First-principles data

r²SCAN+rVV10 gives PdRb2I2Br4 in I4/mmm a volume of the conventional unit cell (18 atoms) of 601.0 Å³.